DFT-r2SCAN predicts that La4Ge2Te in I-42d has a mean La spin moment together with the spin it induces in its surroundings of 0.34 Bohr magnetons.
DFT-r2SCAN gives Ta2MoPt in P4/mmm a lightness (L*) of 84, a CIELAB a* (+ red, − green) of 0.00, a CIELAB b* of 4 and a chroma (C*_ab) of 4.
DFT-r2SCAN predicts that Y3Ni4Al2 in C2/m has an interband ε_2 at 3 eV of 10 and an interband ε_2 at 5 eV of 5.7.
r2SCAN+SOC predicts that p-type transport in niobium monoarsenide in I41md (remark: The undoped crystal's own electrons and holes change the coefficient by 10 μV/K or more up to 10²⁰ per cm³ at 300 K, up to 10²⁰ at 600 K and up to 10²¹ at 900 K, and the second set's often at heavier doping and lower temperature too. Those values, of which some even have their sign reversed, hang on the overlap, and on giving electrons and holes the same relaxation time. r2SCAN can close a real gap. HSE06 gives these bands no gap) has a peak thermoelectric power factor per relaxation time at room temperature of 20 ×10¹⁰ W/(m K² s), a peak thermoelectric power factor per relaxation time at 600 K of 33 ×10¹⁰ W/(m K² s) and a peak thermoelectric power factor per relaxation time at 900 K of 31 ×10¹⁰ W/(m K² s).
r2SCAN+rVV10 predicts that a self-trapped hole polaron in massicot (plumbous oxide) has a self-trapping energy of 0.28 eV, an E_t − E_v of 0.96 eV, a distortion energy E_dist of 0.68 eV and a migration barrier of 0.07 eV.
DFT-r2SCAN predicts that Ca2PtAlO6 in P21/c has a mean force-constant self-term for Ca of 124 N/m, a mean force-constant self-term for Pt of 728 N/m, a mean force-constant self-term for Al of 224 N/m and a mean force-constant self-term for O of 207 N/m.
DFT-PBEsol gives PdAgN2 in R-3m a ⟨ρλ⟩ (orientational average) of 9.294 10⁻¹⁶ Ω m², an in-plane ρλ product of 8.919 10⁻¹⁶ Ω m², a ρ × λ parallel to the c axis of 10.15 10⁻¹⁶ Ω m², a ν (Hill average) of 0.399, a longitudinal wave speed c_L in a polycrystal of 5.290 km/s and a transverse elastic wave velocity in the polycrystal of 2.166 km/s.
r2SCAN+rVV10 gives ordered CaSe0.8S0.2 in Immm (at a temperature of 600 K) a lattice thermal conductivity along the a axis within a single 100 nm grain of 3.8 W/m·K, a b-axis lattice thermal conductivity of a single 100 nm grain of 4.0 W/m·K and a lattice contribution to the thermal conductivity along c within one grain of size 100 nm of 2.7 W/m·K.
PET-OMat-S (machine-learned potential) predicts that Ni4Au in C2/m has an enthalpy of formation of 0.16 eV/atom.
DFT-r2SCAN gives CuAu5 in C2/m an unscreened intraband plasma energy of 8.36 eV, a lowest of the three principal unscreened plasma energies of 8.02 eV, a quasi-static Q_LSPR (−ε_1/ε_2) at 633 nm of 1.9, a solar absorptance of an opaque sample of 22 %, a luminous transmittance T_lum for a 10 nm thin film of 48 % and a width of the energy range where the principal components of Re ε differ in sign of 0.00 eV.
r2SCAN+rVV10 shifted to the HSE06 gap gives Li2TlBiCl6 in R-3 a static refractive index n(0) of 1.89, an electronic dielectric constant of 3.57, a refractive index at 589 nm of 1.95, a Δn(λ → ∞) of 0.009, a birefringence Δn at 589 nm of 0.013 and an Abbe no. of 20.
DFT-r2SCAN predicts that Nb2BN in Cmcm has a N NQCC (absolute value) of 0.052 MHz and a N NQR frequency ν_NQR (highest line) of 0.046 MHz.